Computed values

Within DFT (LDA), In2Ag3Bi2 (C2/m) is found to have a unit cell volume of 317.9 Å³, a number of atoms in the cell of 14 and a volume per atom of 22.70 Å³.

Within PET-OMAD-S (machine-learned potential), Ti₂WAl (P4/mmm, tetragonal) is found to have a unit cell volume of 63.09 Å³ and a number of atoms in the cell of 4.

Within hybrid DFT (HSE06), ordered In₀.₄Al₀.₆P₀.₄As₀.₆ (Imm2, orthorhombic) is found to have a unit cell volume of 476.8 Å³ and a number of atoms in the cell of 20.

KPF₆ (R-3, rhombohedral) was studied in DFT (r2SCAN), where its cell volume (hexagonal axes) equals 310.9 Å³ and its number of formula units Z equals 3.

Hf₃SnO₈ (Immm, orthorhombic) was studied in TM, where its unit cell volume (Z = 2) equals 298.9 Å³.

Ta₄ZnPd₅ (Cmmm, orthorhombic) was studied in PET-OMat-S (machine-learned potential), where its volume of the unit cell (20 atoms) equals 322.8 Å³ and its volume per atom equals 16.14 Å³.

Within DFT (r2SCAN), Y6WO12 (R-3) is found to have a unit cell volume (hexagonal axes) of 769.5 Å³, a number of formula units Z of 3 and a volume per atom of 13.50 Å³.

Within WC, B₃PAsSb (Imm2, orthorhombic) is found to have a unit cell volume (Z = 2) of 170.1 Å³.

Cs₃Cu₃As₂ (R-3m, rhombohedral) was studied in DFT-PBE, where its unit-cell volume (hexagonal axes) equals 757.2 Å³ and its number of formula units Z equals 3.

Cm₄CN (P4₁22, tetragonal) was studied in r²SCAN+rVV10, where its cell volume V (24 atoms) equals 543.1 Å³ and its volume per atom equals 22.63 Å³.

Within DFT-PBEsol, AgCuAuSn (F-43m, cubic) is found to have a volume of the unit cell (Z = 4) of 272.3 Å³.

HfTe₂ (Fd-3m, cubic) was studied in DFT-PBEsol, where its cell volume (48 atoms) equals 1417 Å³ and its volume per atom equals 29.52 Å³.

Within DFT-PBEsol, ScAsO₄ (I-4, tetragonal) is found to have a unit cell volume (12 atoms) of 271.9 Å³ and a volume per atom of 22.66 Å³.

Sr₃Ag₂Zn₂As₄ (P-3m1, trigonal) was studied in DFT (r2SCAN), where its cell volume (11 atoms) equals 264.5 Å³.

μ-Nb₆Ni₇ was studied in r²SCAN+rVV10, where its volume of the conventional unit cell (hexagonal axes) equals 528.6 Å³, its number of formula units Z equals 3 and its volume per atom equals 13.56 Å³.

Within MACE-MPA-0 (machine-learned potential), SrMg₂CuIn (I4mm, tetragonal) is found to have a volume of the conventional unit cell (10 atoms) of 256.0 Å³ and a volume per atom of 25.60 Å³.

Within MACE-MPA-0 (machine-learned potential), Hf₄ZnC₂S (P-6m2, hexagonal) is found to have a unit-cell volume (Z = 1) of 126.3 Å³ and a volume per atom of 15.78 Å³.

Within DFT (r2SCAN), ZrCu₂Zn₉ (I4₁/amd, tetragonal) is found to have a cell volume V (Z = 4) of 679.2 Å³.

Within MACE-MPA-0 (machine-learned potential), Al₄NP₂As (P3m1, trigonal) is found to have a unit cell volume of 299.5 Å³ and a number of formula units Z of 2.

InAlP2 (P3m1) was studied in DFT-PBEsol, where its volume of the conventional unit cell equals 91.03 Å³ and its number of atoms in the cell equals 4.

Within AM05, NiCoS₂ (R-3m, rhombohedral) is found to have a conventional cell volume (hexagonal axes) of 175.3 Å³ and a number of formula units Z of 3.

Pt₂PdTe₃Se₃ (P31m, trigonal) was studied in rVV10, where its unit cell volume (9 atoms) equals 214.0 Å³ and its volume per atom equals 23.78 Å³.

BS₂ClF₆ (P1, triclinic) was studied in rev-vdW-DF2, where its volume of the unit cell equals 174.4 Å³ and its number of formula units Z equals 1.

TiWO₅ (Pmn2₁, orthorhombic) was studied in SevenNet-l3i5 (machine-learned potential), where its unit-cell volume (14 atoms) equals 190.3 Å³.